First-principles data

Formula, Space group, Theory, Result, measured
hexagonal Co5Sc, P6/mmm, r2SCAN, cohesive energy (E_coh) 4.70 eV per atom; volumetric mass density 7.26 g/cm3, -
orthorhombic FeMnCrGe, Imm2, r2SCAN, cohesive energy (E_coh) 3.80 eV per atom; volumetric mass density 7.37 g/cm3, -
Ba12Ag6Al, Im-3, r2SCAN, cohesive energy (E_coh) 2.54 eV per atom; volumetric mass density 4.81 g/cm3, -
monoclinic UNaRb2Te4, P2/m, r²SCAN+rVV10, cohesive energy (E_coh) 3.44 eV per atom; volumetric mass density 5.18 g/cm3; formation enthalpy with spin-orbit coupling -1.102 eV per atom, -
monoclinic Sr5Ba2, C2/m, r2SCAN, cohesive energy (E_coh) 1.85 eV per atom; volumetric mass density 2.90 g/cm3, -
rocksalt strontium oxide, -, AFQMC, cohesive energy (E_coh) 5.219 eV per atom, "cohesive energy 5.2 eV per atom (atomization enthalpy at 298 K, from measured heats, thermochemical cycle)"
CrRu3Ir12, P4/mmm, r2SCAN, cohesive energy (E_coh) 6.83 eV per atom; volumetric mass density 19.77 g/cm3; formation enthalpy with spin-orbit coupling -0.091 eV per atom, -
tetragonal Ce4O4I3Cl, P4mm, r²SCAN+rVV10, cohesive energy (E_coh) 5.96 eV per atom; volumetric mass density 6.05 g/cm3, -